DFT results

ordered Zr0.75Ti0.25Ni3 (space group No. 187) was studied in DFT (r2SCAN), where its cell volume (16 atoms) equals 199.4 Å³ and its volume per atom equals 12.46 Å³.
Fe5B2Si (space group No. 140) was studied in DFT (r2SCAN) (remark: doubtful), where its cell volume (32 atoms) equals 315.9 Å³.
Within SCAN+rVV10, CrB (space group Cmcm) is found to have a cell volume (8 atoms) of 65.20 Å³ and a volume per atom of 8.151 Å³.
Within DFT (r2SCAN), ScAl2Ge (space group No. 139) is found to have a cell volume of 138.6 Å³ and a number of formula units Z of 2.
Within DFT (r2SCAN), Li2Lu3Ge3 (space group No. 63) is found to have a cell volume of 627.2 Å³ and a number of formula units Z of 4.
Within PET-OMat-S (machine-learned potential), Ga2Al2P3As (space group Cm) is found to have a cell volume (16 atoms) of 344.3 Å³.
Within hybrid DFT (HSE06), B2NP (space group No. 31) is found to have a cell volume (Z = 2) of 68.30 Å³.
Within PET-OMat-S (machine-learned potential), K2SnBr4 (space group C2/m) is found to have a cell volume of 520.8 Å³, a number of formula units Z of 2 and a volume per atom of 37.20 Å³.
Within revPBE+D3(BJ), rock-salt AgI is found to have a cell volume of 214.5 Å³, a number of atoms in the cell of 8 and a volume per atom of 26.81 Å³.
Within MACE-MPA-0 (machine-learned potential), Pb2ZrSiO6 (space group No. 38) is found to have a cell volume (20 atoms) of 282.8 Å³.
RbIF8 (space group No. 129) was studied in DFT (r2SCAN), where its cell volume equals 287.4 Å³ and its number of atoms in the cell equals 20.
LaO(OH) (space group No. 29) was studied in hybrid DFT (HSE06), where its cell volume (16 atoms) equals 207.0 Å³.